crystal; symmetry; functional; result
Ca3Al4Si2; C2/m; r2SCAN; "principal component of the electric field gradient at the silicon site -0.39 ×10²¹ V/m²; EFG asymmetry parameter η at the Si site 0.63"
Zr3PdN; Cmcm; r2SCAN; "principal component of the electric field gradient at the nitrogen site -0.40 ×10²¹ V/m²; EFG asymmetry parameter η at the N site 0.89; magnitude of e²qQ/h at the N site 0.197 MHz; highest ν_NQR(N) 0.191 MHz"
Ca3Ni8Pd; R-3m; r2SCAN; "principal component of the electric field gradient at the palladium site -14.5 ×10²¹ V/m²; EFG asymmetry parameter η at the Pd site 0.00; magnitude of e²qQ/h at the Pd site 232 MHz; highest ν_NQR(Pd) 69.5 MHz"
CuNi(CN)4; Cmcm; r2SCAN+rVV10; "principal component of the electric field gradient at the copper site -6.07 ×10²¹ V/m²; EFG asymmetry parameter η at the Cu site 0.27; magnitude of e²qQ/h at the Cu site 32.3 MHz; highest ν_NQR(Cu) 16.3 MHz; principal component of the electric field gradient at the nickel site -6.66 ×10²¹ V/m²; EFG asymmetry parameter η at the Ni site 0.27"
Ir9Ta2Ti; P4/mmm, no. 123; r2SCAN; "principal component of the electric field gradient at the titanium site 0.31 ×10²¹ V/m²; EFG asymmetry parameter η at the Ti site 0.00; magnitude of e²qQ/h at the Ti site 1.88 MHz; highest ν_NQR(Ti) 0.402 MHz; EFG asymmetry parameter η at the Ta site 0.00"
Mn3NiLi2O8; P4332, no. 212; r2SCAN+U; "principal component of the electric field gradient at the lithium site 0.048 ×10²¹ V/m²; EFG asymmetry parameter η at the Li site 0.00; magnitude of e²qQ/h at the Li site 0.046 MHz; highest ν_NQR(Li) 0.023 MHz; principal component of the electric field gradient at the nickel site -1.26 ×10²¹ V/m²; EFG asymmetry parameter η at the Ni site 0.00"
Ru3TiSc2; P4/mmm, no. 123; r2SCAN; "principal component of the electric field gradient at the scandium site -0.26 ×10²¹ V/m²; EFG asymmetry parameter η at the Sc site 0.00; magnitude of e²qQ/h at the Sc site 1.36 MHz; highest ν_NQR(Sc) 0.292 MHz; principal component of the electric field gradient at the titanium site -0.12 ×10²¹ V/m²; EFG asymmetry parameter η at the Ti site 0.00"
Co2Cs3Cl8; R-3m, no. 166; r2SCAN+U+rVV10; "principal component of the electric field gradient at the cobalt site 7.92 ×10²¹ V/m²; EFG asymmetry parameter η at the Co site 0.09; magnitude of e²qQ/h at the Co site 80.5 MHz; highest ν_NQR(Co) 17.2 MHz"
LaAgCs2I6; P-3m1, no. 164; r2SCAN+rVV10; "principal component of the electric field gradient at the cesium site 0.68 ×10²¹ V/m²; EFG asymmetry parameter η at the Cs site 0.00; magnitude of e²qQ/h at the Cs site 0.057 MHz; highest ν_NQR(Cs) 0.012 MHz; principal component of the electric field gradient at the silver site 2.56 ×10²¹ V/m²; EFG asymmetry parameter η at the Ag site 0.00"
Pt9MoMg2; P4/mmm, no. 123; r2SCAN; "principal component of the electric field gradient at the magnesium site 0.09 ×10²¹ V/m²; EFG asymmetry parameter η at the Mg site 0.00; magnitude of e²qQ/h at the Mg site 0.447 MHz; highest ν_NQR(Mg) 0.134 MHz; EFG asymmetry parameter η at the Mo site 0.00"
Al3Cu2NiHf2Y; Amm2, no. 38; r2SCAN; "principal component of the electric field gradient at the yttrium site -4.80 ×10²¹ V/m²; EFG asymmetry parameter η at the Y site 0.86; principal component of the electric field gradient at the hafnium site -14.3 ×10²¹ V/m²; EFG asymmetry parameter η at the Hf site 0.27; magnitude of e²qQ/h at the Hf site 1162 MHz; highest ν_NQR(Hf) 247 MHz"
Pd6Mg2P; Immm, no. 71; r2SCAN; "principal component of the electric field gradient at the magnesium site 0.05 ×10²¹ V/m²; EFG asymmetry parameter η at the Mg site 0.78; magnitude of e²qQ/h at the Mg site 0.223 MHz; highest ν_NQR(Mg) 0.061 MHz; principal component of the electric field gradient at the phosphorus site 0.64 ×10²¹ V/m²; EFG asymmetry parameter η at the P site 0.91"
Ru5MnNb6; Immm, no. 71; r2SCAN; "principal component of the electric field gradient at the manganese site -0.60 ×10²¹ V/m²; EFG asymmetry parameter η at the Mn site 0.27; magnitude of e²qQ/h at the Mn site 4.76 MHz; highest ν_NQR(Mn) 1.41 MHz"
Al2Y4La; R-3m, no. 166; r2SCAN; "principal component of the electric field gradient at the lanthanum site 6.41 ×10²¹ V/m²; EFG asymmetry parameter η at the La site 0.00; magnitude of e²qQ/h at the La site 31.9 MHz; highest ν_NQR(La) 6.84 MHz; principal component of the electric field gradient at the aluminum site -0.07 ×10²¹ V/m²; EFG asymmetry parameter η at the Al site 0.00"
CuFeI2Br2; P1; r2SCAN+U+rVV10; "principal component of the electric field gradient at the copper site -1.07 ×10²¹ V/m²; EFG asymmetry parameter η at the Cu site 0.13; magnitude of e²qQ/h at the Cu site 5.68 MHz; highest ν_NQR(Cu) 2.85 MHz; principal component of the electric field gradient at the iron site 1.51 ×10²¹ V/m²; EFG asymmetry parameter η at the Fe site 0.17"
Ba2PtZn3Ge4; P-4m2; r2SCAN; "principal component of the electric field gradient at the barium site 1.86 ×10²¹ V/m²; EFG asymmetry parameter η at the Ba site 0.89; magnitude of e²qQ/h at the Ba site 10.6 MHz; highest ν_NQR(Ba) 5.96 MHz"
C5H5CoN5O3; P-1, no. 2; r2SCAN+rVV10; "principal component of the electric field gradient at the cobalt site -12.9 ×10²¹ V/m²; EFG asymmetry parameter η at the Co site 0.25; magnitude of e²qQ/h at the Co site 131 MHz; highest ν_NQR(Co) 27.8 MHz"
PuCd2Ag3O6; C2/m, no. 12; r2SCAN+U; "principal component of the electric field gradient at the cadmium site 5.46 ×10²¹ V/m²; EFG asymmetry parameter η at the Cd site 0.02"
CrCs2F6; Fm-3m, no. 225; r2SCAN+U; "principal component of the electric field gradient at the cesium site 0.82 ×10²¹ V/m²; EFG asymmetry parameter η at the Cs site 0.00; magnitude of e²qQ/h at the Cs site 0.068 MHz; highest ν_NQR(Cs) 0.015 MHz; principal component of the electric field gradient at the chromium site 10.9 ×10²¹ V/m²; EFG asymmetry parameter η at the Cr site 0.00"
C5H9BCl3CuNO3; Cc, no. 9; r2SCAN+rVV10; "principal component of the electric field gradient at the nitrogen site 1.56 ×10²¹ V/m²; EFG asymmetry parameter η at the N site 0.15; magnitude of e²qQ/h at the N site 0.772 MHz; highest ν_NQR(N) 0.608 MHz; principal component of the electric field gradient at the copper site -13.3 ×10²¹ V/m²; EFG asymmetry parameter η at the Cu site 0.04"
Rb2CuTaSe4; Fddd; r2SCAN+rVV10; "principal component of the electric field gradient at the rubidium site 1.09 ×10²¹ V/m²; EFG asymmetry parameter η at the Rb site 0.85; magnitude of e²qQ/h at the Rb site 3.52 MHz; highest ν_NQR(Rb) 1.96 MHz; principal component of the electric field gradient at the copper site -1.26 ×10²¹ V/m²; EFG asymmetry parameter η at the Cu site 0.47"
Al2Mg9Ba; I41/amd, no. 141; r2SCAN; "principal component of the electric field gradient at the barium site -2.23 ×10²¹ V/m²; EFG asymmetry parameter η at the Ba site 0.00; magnitude of e²qQ/h at the Ba site 12.7 MHz; highest ν_NQR(Ba) 6.35 MHz; principal component of the electric field gradient at the aluminum site -1.05 ×10²¹ V/m²; EFG asymmetry parameter η at the Al site 0.54"
Sn2AuS; R-3m, no. 166; r2SCAN; "principal component of the electric field gradient at the tin site 1.66 ×10²¹ V/m²; EFG asymmetry parameter η at the Sn site 0.00; principal component of the electric field gradient at the sulfur site 0.55 ×10²¹ V/m²; EFG asymmetry parameter η at the S site 0.00; magnitude of e²qQ/h at the S site 0.929 MHz; highest ν_NQR(S) 0.465 MHz"
Ni10LaSi2; Immm, no. 71; r2SCAN; "principal component of the electric field gradient at the lanthanum site -8.27 ×10²¹ V/m²; EFG asymmetry parameter η at the La site 0.34; magnitude of e²qQ/h at the La site 41.2 MHz; highest ν_NQR(La) 8.72 MHz; principal component of the electric field gradient at the silicon site -2.53 ×10²¹ V/m²; EFG asymmetry parameter η at the Si site 0.26"